Simulation summary

RuGe (space group F$\bar{4}$3m, cubic)
functional: DFT (PBEsol)
unit cell volume (8 atoms): 158.9 Å³

LaRhGe (space group Pmmn, orthorhombic)
functional: r2SCAN+rVV10
unit cell volume: 259.9 Å³
number of atoms in the cell: 12